Simulation summary

[HSE06] Mo4NbV (P-3m1): mean atomic volume = 15.3 A^3/atom
[r2SCAN+U] K2CoSe2O6 (C2/m): max. atomic-sphere spin moment ms = 2.65 μ_B
[HSE06+SOC] Bi2YLi3 (P-3m1): 300 K conductivity-to-relaxation-time ratio (undoped) = 25 ×10¹⁸ per Ω m s, 600 K conductivity-to-relaxation-time ratio (undoped) = 28 ×10¹⁸ per Ω m s, 900 K conductivity-to-relaxation-time ratio (undoped) = 32 ×10¹⁸ per Ω m s
[r2SCAN] SnRhNb6 (Pm-3): unscreened plasma energy of the conduction electrons = 3.20 eV, energy of the lowest plasmon mode = 19.61 eV, localized surface plasmon resonance quality factor −ε1/ε2 at 633 nm = 0.27, solar absorptance at zero transmittance = 32 %, T_vis of a 10 nm film = 13 %, ⟨ε2^inter⟩ (800–2500 nm) = 64
[r2SCAN] FeMnGe (Pnma): number of electrons in occupied 4p states per Ge atom = 3.3, mean energy of the filled germanium 4p states measured from the Fermi level = -4.28 eV
[r2SCAN+D3(BJ)] Sn4GeSSe9 (P1), neutral Se interstitial, 30-atom cell: calculated ε(lowest unoccupied) − ε(highest occupied) = 0.000 eV
[mBEEF] Zr2Pd9Al (P4/mmm), Hf substituting for Zr, 1 in 4 (remark: doubtful: it includes the strain energy of another functional's geometry): ΔE_sub = -0.15 eV
[r2SCAN] Zr3Gd4O12 (P1): effective density of states for holes at T = 300 K = 6.3e+20 cm^-3, spacing between the uppermost valence band and the next one of like spin = 0.06 eV, energy separation between the spin-up and spin-down valence-band maxima = 0.02 eV
[r2SCAN+rVV10] Al0.58Zr0.35Hf0.07O1.71 glass (remark: a learned potential made the glass): volumetric mass density = 4.73 g/cm³
[r2SCAN] Na4Y3ScS8 (R-3m): electric field gradient Vzz at Y = 1.87 ×10²¹ V/m², EFG asymmetry parameter η at the Y site = 0.24, electric field gradient Vzz at Sc = 0.25 ×10²¹ V/m², EFG asymmetry parameter η at the Sc site = 0.00, Sc NQCC (absolute value) = 1.32 MHz, Sc NQR frequency ν_NQR (highest line) = 0.283 MHz
[r2SCAN with HSE06 band edges] silver pyrotungstate (Ag2W2O7) (P-1), Cd dopant on an Ag site (Cd_Ag), Wyckoff position 2i (0.22, 0.21, 0.25), chemical potentials set by the decomposition products: defect formation energy E^f for a mid-gap Fermi level = 1.03 eV
[HSE06] HfNaRbF6 (P-31c): calculated direct gap Eg^dir = 9.24 eV, calculated Eg (with SOC) = 9.23 eV, calculated minimum direct band gap with spin-orbit coupling = 9.23 eV
[r2SCAN] SnPt3Ba3 (Cmcm): density of states at the Fermi level with spin-orbit coupling = 0.69 per eV per atom
[r2SCAN+U] VBe4O5 (P3m1): crystal density = 3.68 g/cm³, signed distance to the hull of all other phases (positive above) = 133 meV/atom
[SCAN] Al3Ga3Sb2PAs3 (Cm), +1.5% uniaxial deformation along [100]: reciprocal of the direction-averaged inverse hole effective mass = 0.179 m₀
[r2SCAN with HSE06's shift] S0.53Sb0.47 glass (remark: a learned potential made the glass): optical constant n at 1550 nm = 3.083
[r2SCAN+U] MoSn2KF8 (P-1): effective density of states for holes at T = 300 K = 6.1e+19 cm^-3, spacing between the uppermost valence band and the next one of like spin = 0.29 eV, energy separation between the spin-up and spin-down valence-band maxima = 0.18 eV
[r2SCAN shifted to the HSE06 gap] AcPdTeO6 (P-31c): calculated absorption onset relative to the band gap = 0.08 eV, direct contribution to the absorption coefficient at 589 nm = 0.00 per μm, ideal solar cell efficiency for a 0.5 μm thick absorber with direct absorption only = 13.7 %
[a learned potential, harmonic, on a structure that the potential relaxed and DFT didn't] titanium diantimonide (TiSb2) (I4/mcm): lowest zone-center optical phonon frequency (MLIP, imaginary shown as negative) = 86 cm⁻¹, ML-potential frequency of the top Gamma-point phonon excluding the LO shift = 296 cm⁻¹, lowest phonon frequency at cell-doubling wavevectors from a machine-learning potential (negative if imaginary) = 74 cm⁻¹, most negative phonon frequency (MLIP, 0 if no imaginary modes) = 0 cm⁻¹, highest phonon frequency from a machine-learned interatomic potential = 296 cm⁻¹, average vibrational frequency calculated with a machine-learned force field = 159 cm⁻¹
[HSE06] CsK4H5 (C2/m), -1.5% biaxial strain in the (001) plane: calculated band gap = 3.88 eV
[PBEsol+DMFT] CoPtPd2 (Pmmm): largest screened d-shell local moment in the paramagnetic phase = 1.823 μ_B, largest unscreened (instantaneous) d-shell local moment = 1.982 μ_B
[r2SCAN+rVV10] C8H19N2O2PS2 (P-1): number of electrons in occupied 2p states per C atom = 2.9, centroid of the occupied C 2p PDOS (E_VBM = 0) = -4.96 eV, number of electrons in occupied 1s states per H atom = 0.6, centroid of the occupied H 1s PDOS (E_VBM = 0) = -5.05 eV, number of electrons in occupied 3p states per P atom = 1.4, centroid of the occupied P 3p PDOS (E_VBM = 0) = -6.48 eV
[r2SCAN] Co4Ni4Rh (I4/mmm): volume-normalized absorption cross section of a small nanosphere in water (400–700 nm) = 12 μm²/μm³, volume-normalized absorption cross section of a small nanosphere in water (700–1350 nm) = 3.6 μm²/μm³
[r2SCAN+rVV10] Zn2SnO4 (101) (Imma) [spinel (111)] covered by KPrO2 (0001) (R-3m): work of separation W_sep = 1.36 J/m², closest atomic contact across the interface = 1.81 angstrom, dipole-induced potential shift at the interface = -2.52 eV
[PET-MAD-S 1.6 (machine-learned potential)] La2Cu2GeSi (P4mm): Hill-averaged shear modulus GH = 34.33 GPa, E_VRH = 85.62 GPa, elastic stiffness c11 = 106.2 GPa, elastic stiffness c12 = 28.00 GPa, elastic stiffness c13 = 37.61 GPa, elastic stiffness c33 = 89.38 GPa
[r2SCAN] BaLaMnN4 (P21/m): B/G = 2.55, longitudinal speed of sound = 4.41 km s⁻¹, transverse speed of sound = 2.24 km s⁻¹, mean sound velocity vm = 2.51 km s⁻¹, Debye temperature = 291 K, minimum lattice thermal conductivity = 0.75 W m-1 K-1
[HSE06] GaY3O6 (Cmc2_1), gallium 2p3/2 core state: core-level binding energy referenced to the VBM = 1111.85 eV
[HSE06] HgTlBr2F (P2_1/m): calculated band gap = 3.02 eV
[r2SCAN] IrRh3Sr2Ge4 (P-4m2): ħω_p = 4.01 eV, r.m.s. Fermi speed = 6.86 ×10⁵ m/s, product of resistivity and mean free path = 21.9 ×10⁻¹⁶ Ω m², lowest Drude plasma frequency = 3.46 eV, ħω_p (max) = 4.92 eV, product of bulk resistivity and mean free path (ρ0λ) along the optimal axis = 17.4 ×10⁻¹⁶ Ω m²
[r2SCAN] MgPtAl2O6 (R3), (10-14) surface (remark: may be polar): γ_surf = 1.94 J/m²
[r2SCAN] Bi5Sn2Ba4 (P2/m): lowest optical phonon frequency ω_opt(Γ) = 25 cm⁻¹, highest Γ-point phonon frequency without LO–TO splitting = 156 cm⁻¹
[r2SCAN] GaIn3IrSr (Pmma): Re(ε) at 633 nm = 8.3, imaginary part of the dielectric function at 633 nm = 27